{"compound": "Cu4 La1 O8 Y1", "space_group": "I4̄", "method": "PBEsol", "volume of the unit cell [Å³]": 315.4, "number of formula units Z": 2, "volume per atom [Å³]": 11.27}
{"compound": "Se1 Te2", "space_group": "Pnnm", "method": "PET-OMat-S+D3(BJ) (machine-learned potential)", "volume of the unit cell [Å³]": 180.5, "number of atoms in the cell": 6}
{"compound": "Ba2 Hg1 P1 Sb1", "space_group": "P2₁/m", "method": "r²SCAN+rVV10", "volume of the unit cell (10 atoms) [Å³]": 351.9, "volume per atom [Å³]": 35.19}
{"compound": "Al4 Ni3 Pt1", "space_group": "Pm", "method": "MACE-MPA-0 (machine-learned potential)", "volume of the unit cell [Å³]": 103.2, "number of formula units Z": 1, "volume per atom [Å³]": 12.91}
{"compound": "Ca1 O11 Ti5", "space_group": "Pnma", "method": "HSE06", "volume of the unit cell [Å³]": 801.0, "number of formula units Z": 4, "volume per atom [Å³]": 11.78}
{"compound": "α-K₂ZnBr₄", "space_group": "P2₁/m", "method": "PBE", "volume of the unit cell [Å³]": 502.6, "number of formula units Z": 2, "volume per atom [Å³]": 35.90}
{"compound": "C3 Ge5", "space_group": "P4̄3m", "method": "SCAN", "volume of the unit cell [Å³]": 115.4, "number of formula units Z": 1}
{"compound": "Fe1 H4 Mn1", "space_group": "P1", "method": "r²SCAN", "volume of the unit cell (Z = 3) [Å³]": 124.2}
{"compound": "Al2AsP", "space_group": "P-4m2", "method": "r²SCAN", "volume of the unit cell (4 atoms) [Å³]": 86.93, "volume per atom [Å³]": 21.73}
{"compound": "ScSbSe", "space_group": "P4/nmm", "method": "PET-OMat-S (machine-learned potential)", "volume of the unit cell (Z = 2) [Å³]": 146.0}
{"compound": "Be1 Cd1 Se1 Te1", "space_group": "Pmm2", "method": "r²SCAN", "volume of the unit cell [Å³]": 101.7, "number of atoms in the cell": 4}
{"compound": "Be3 In2 O4", "space_group": "I4̄m2", "method": "r²SCAN", "volume of the unit cell [Å³]": 202.5, "number of atoms in the cell": 18}
{"compound": "Ni2In2O5", "space_group": "P-3", "method": "r²SCAN+U", "volume of the unit cell (Z = 3) [Å³]": 307.8}
{"compound": "Cd4 O4 P1 Y1", "space_group": "P4/mmm", "method": "r²SCAN", "volume of the unit cell (10 atoms) [Å³]": 164.3}
{"compound": "MgCd2Se2S", "space_group": "Cmc21", "method": "r²SCAN", "volume of the unit cell (24 atoms) [Å³]": 640.6}
{"compound": "Ga2 O6 Sc1 Y1", "space_group": "P3̄m1", "method": "SevenNet-0 (machine-learned potential)", "volume of the unit cell (10 atoms) [Å³]": 120.7}
{"compound": "Cl1 H1 O1 Zn1", "space_group": "P6₃mc", "method": "HSE06+D3", "volume of the unit cell [Å³]": 98.32, "number of formula units Z": 2}
{"compound": "C3 Si7", "space_group": "Cm", "method": "PET-OMat-S (machine-learned potential)", "volume of the unit cell [Å³]": 274.9, "number of atoms in the cell": 20}
{"compound": "As1 Pd1 Tb1", "space_group": "P6₃mc", "method": "r²SCAN", "volume of the unit cell [Å³]": 119.7, "number of atoms in the cell": 6, "volume per atom [Å³]": 19.95}
{"compound": "calcite-type SrCO₃", "space_group": "R3̄c", "method": "r²SCAN+U", "volume of the unit cell (hexagonal axes, 30 atoms) [Å³]": 432.0, "volume per atom [Å³]": 14.40}
{"compound": "GeZnO2", "space_group": "P3m1", "method": "PBEsol", "volume of the unit cell (Z = 3) [Å³]": 171.2, "volume per atom [Å³]": 14.27}
{"compound": "ZrMoN2", "space_group": "Pmmn", "method": "PET-MAD-S 1.6 (machine-learned potential)", "volume of the unit cell (Z = 2) [Å³]": 88.15}
{"compound": "Ac3 Au3 Sb4", "space_group": "I4̄3d", "method": "r²SCAN", "volume of the unit cell (40 atoms) [Å³]": 1142}
{"compound": "Pd1 Pt2 Ru1 Si4", "space_group": "Pm", "method": "revPBE", "volume of the unit cell (Z = 1) [Å³]": 121.0, "volume per atom [Å³]": 15.13}